AM05 gives AuAlSiSe4 in I-4 a unit cell volume of 333.3 Å³, a number of formula units Z of 2 and a volume per atom of 23.81 Å³.